First-principles data

Q: What does PET-OMAD-S (machine-learned potential) give for ordered Sc0.5In0.5WN3 (No. 6)?
A: The Θ_D (elastic) is 350.1 K.

Task: estimate the HSE06 result for AgCrTeF2 (No. 123) (moments aligned in the same direction).
Answer: total magnetic moment per atom 0.65 μB/atom

Q: What does r2SCAN+U give for SrCr2SnO6 (R3)?
A: The elastic modulus c11 is 319 GPa, the elastic modulus c12 is 136 GPa, the elastic modulus c13 is 103 GPa, the elastic modulus c33 is 237 GPa, the elastic modulus c44 is 91.0 GPa and the elastic modulus c14 is -2.4 GPa.

Q: What does r2SCAN give for ThRhP (No. 194)?
A: The electronic DOS at the Fermi energy is 0.33 per eV per atom.